Calculated properties

At the r²SCAN0 level, uvarovite garnet Ca3Cr2Si3O12 shows a cell volume of 1704 Å³ and a number of formula units Z of 8. At the SevenNet-l3i5 (machine-learned potential) level, alpha-CsCl in Pm-3m shows a unit cell volume (2 atoms) of 75.01 Å³ and a volume per atom of 37.50 Å³. At the PBE level, Al3 As4 Ga1 in P-43m (remark: doubtful) shows a unit cell volume of 189.5 Å³, a number of formula units Z of 1 and a volume per atom of 23.68 Å³. At the OFR2 level, Ti2InN MAX phase shows a unit-cell volume of 112.9 Å³ and a number of atoms in the cell of 8. According to LAK, ilmenite-type ZnGeO3 in R-3 has a volume of the unit cell (hexagonal axes) of 306.6 Å³ and a number of formula units Z of 6. According to r2SCAN, Heusler ScPt2Sn has a unit-cell volume of 283.7 Å³ and a number of atoms in the cell of 16. According to r2SCAN, K2ZnSiO4 in I-4 has a unit-cell volume of 230.2 Å³, a number of atoms in the cell of 16 and a volume per atom of 14.39 Å³. According to r2SCAN, Cu1 Ge2 Mg2 Pd1 in Ibam has a unit cell volume (24 atoms) of 409.2 Å³. At the r2SCAN level, Ba2 Ni1 O6 Os1 in Fm-3m shows a unit-cell volume of 518.8 Å³ and a number of formula units Z of 4. According to HSE06+D3, Hf1 Pt1 S4 in P-3m1 has a conventional cell volume of 246.7 Å³ and a number of formula units Z of 2. At the rigid-ion Morse (force field) level, Ca2 O8 Sn1 Ti2 in C2/m shows a cell volume V (Z = 2) of 341.4 Å³. According to r2SCAN, Ca1 Hf2 N4 Zn1 in P2/m has a volume of the conventional unit cell (Z = 10) of 1006 Å³ and a volume per atom of 12.58 Å³. At the HSE06 level, sodium lanthanum disulfide in R-3m shows a cell volume (hexagonal axes, 12 atoms) of 306.9 Å³ and a volume per atom of 25.58 Å³. According to r2SCAN, Rh1 Sb4 Sn1 Zr10 in I422 has a unit cell volume (32 atoms) of 697.3 Å³ and a volume per atom of 21.79 Å³. At the r²SCAN+rVV10 level, Cu3 Li1 P4 Sc2 in P3m1 shows a unit cell volume (Z = 1) of 154.8 Å³ and a volume per atom of 15.48 Å³. According to HSE06, C1 Cu1 Nb2 in R-3m has a unit-cell volume (hexagonal axes) of 166.5 Å³, a number of atoms in the cell of 12 and a volume per atom of 13.88 Å³. According to PET-OMat-S (machine-learned potential), Ga1 Pd6 Te1 in P4/mmm has a conventional cell volume of 128.3 Å³ and a number of formula units Z of 1. At the PBEsol level, Fe6 Pb5 Sn1 in Imm2 shows a unit cell volume (24 atoms) of 450.7 Å³. According to r²SCAN+rVV10, Hg2 Se1 in C2/c has a volume of the unit cell (Z = 4) of 326.5 Å³. According to PBEsol, rock-salt strontium monosulfide has a volume of the unit cell (8 atoms) of 212.6 Å³. According to PBEsol, Fe1 Sc1 Si1 in Pnma has a unit cell volume of 170.5 Å³ and a number of formula units Z of 4. At the r2SCAN level, Li3RuO4 in I-43m shows a cell volume V of 566.4 Å³ and a number of formula units Z of 8. At the r2SCAN level, disodium ditungstate in Cmce shows a unit cell volume of 1263 Å³ and a number of atoms in the cell of 88. According to r2SCAN, Al1 Ni6 S2 in I4mm has a volume of the unit cell (Z = 2) of 219.3 Å³ and a volume per atom of 12.18 Å³.